According to r2SCAN meta-GGA, YCo [R-3m] has a formation energy from the elements of -0.12 eV atom⁻¹.